DFT results

vanadium ditelluride [No. 164] by HSE06+D3(BJ) → volume of the conventional unit cell (Z = 1) 71.52 Å³
GePb4C4Sn [No. 44] by GGA-PBEsol → volume of the conventional unit cell 404.4 Å³, number of formula units Z 2, volume per atom 20.22 Å³
CsKPb2As2 [No. 156] by r2SCAN meta-GGA → volume of the conventional unit cell 214.7 Å³, number of formula units Z 1, volume per atom 35.79 Å³
manganese phosphorus trisulfide [No. 12] by r²SCANh → volume of the conventional unit cell (20 atoms) 431.8 Å³, volume per atom 21.59 Å³
Cs2YbBrCl3 [No. 12] by GGA-PBEsol → volume of the conventional unit cell (Z = 2) 497.7 Å³
HfAg [No. 129] by PET-OMat (a learned potential that was trained on PBE), at its own relaxed structure and not DFT's → volume of the conventional unit cell 78.56 Å³, number of atoms in the cell 4
ordered MgSe0.25S0.25Te0.5 [No. 82] by GGA-PBEsol → volume of the conventional unit cell 455.2 Å³, number of atoms in the cell 16, volume per atom 28.45 Å³
MgCrO3 [No. 63] by GGA-PBEsol → volume of the conventional unit cell (20 atoms) 274.0 Å³